formula, symmetry, method, result
CoAgGe2, "Pmn21, orthorhombic", PBEsol, unit cell volume 121.4 Å³; number of formula units Z 2
ordered Mg0.25Cd0.25Zn0.5O, "P3m1, trigonal", PBEsol, unit cell volume (8 atoms) 102.4 Å³
BeTe (beryllium telluride), "F-43m, cubic", revTPSS, unit-cell volume (Z = 4) 180.0 Å³
Mg2CoPd9, "P4/mmm, tetragonal", r2SCAN, cell volume 178.3 Å³; number of atoms in the cell 12
Mg2Pb3S3Se2, "R-3m, rhombohedral", HSE06, "cell volume V (hexagonal axes, Z = 3) 720.8 Å³; volume per atom 24.03 Å³"
Ga4TeS3, "P3m1, trigonal", PBEsol+D3(BJ), unit cell volume 179.3 Å³; number of formula units Z 1
Y2Zr2S7, Fd-3m, r2SCAN, unit-cell volume (88 atoms) 2071 Å³; volume per atom 23.53 Å³
C2H6TeI2 (dimethyltellurium diiodide), "C2/c, monoclinic", r2SCAN, cell volume V (Z = 4) 871.2 Å³
Sr2HfS4, "I4/mmm, tetragonal", HSE06, volume of the unit cell (Z = 2) 359.6 Å³
MnIn14GeTe8Se16, "P1, triclinic", r2SCAN+rVV10, unit cell volume (Z = 1) 1328 Å³
Pt2GePb, "Pmn21, orthorhombic", PET-OMat-S (machine-learned potential), volume of the conventional unit cell (8 atoms) 155.5 Å³
Li2CuO2 (dilithium cuprate), "Immm, orthorhombic", PBEsol, cell volume V 97.34 Å³; number of formula units Z 2